DFT results

1. NaMnCrO4 in #74: r²SCAN+U crystal density 4.22 g/cm3